Calculated properties

Compound & Space group & Method & Result \\
\hline
Rb$_{2}$AuCl & No. 123 & WC & unit cell volume (Z = 1) 124.3 Å³ \\
Fr6Rb2Cu5Ag3 & Fmmm & r2SCAN & unit cell volume 2655 Å³; number of formula units Z 4; volume per atom 41.49 Å³ \\
fcc wolfram & - & PBEsol & unit cell volume (4 atoms) 63.32 Å³; volume per atom 15.83 Å³ \\
Ce$_{2}$MgNi$_{2}$ & No. 127 & r2SCAN & conventional cell volume (Z = 2) 203.6 Å³ \\
tetragonal Ba2AgCuTe2F2 & P-4m2 & SevenNet-l3i5 (machine-learned potential) & conventional cell volume (8 atoms) 197.7 Å³ \\
CsLiI$_{2}$ & No. 71 & PET-OMat-S (machine-learned potential) & unit cell volume 708.5 Å³; number of atoms in the cell 16 \\
cubic Laves phase GdIr$_{2}$ & - & r2SCAN & unit cell volume 433.0 Å³; number of formula units Z 8 \\
SrCaNiZn & No. 160 & r²SCAN+rVV10 & volume of the conventional unit cell (hexagonal axes, 12 atoms) 341.2 Å³ \\
SrFeOSe & No. 36 & r2SCAN & unit-cell volume 334.1 Å³; number of atoms in the cell 16 \\
V$_{5}$Ge$_{3}$ & No. 140 & r²SCANh & volume of the conventional unit cell (Z = 4) 451.5 Å³ \\
NbCo$_{5}$O$_{8}$ & No. 166 & PBE+U & unit cell volume (hexagonal axes, Z = 3) 470.0 Å³; volume per atom 11.19 Å³ \\
antiperovskite Co$_{3}$CuN & - & LDA & volume of the unit cell (5 atoms) 48.83 Å³; volume per atom 9.765 Å³ \\